r2SCAN gives Ni2AgS4 [No. 10] a volume of the unit cell (Z = 2) of 238.8 Å³.